First-principles data

Formula  Space group  System  Method  Remark  Cleaving energy [J/m2]
α-GeSe  Pnma  sheet, 1 layer  r2SCAN+rVV10  doubtful: it relaxed to a cell whose proportions differ from the given one's by over 8%  0.46
AuBr  P42/ncm  sheet, 2 layers  r2SCAN+D3(BJ)  -  0.28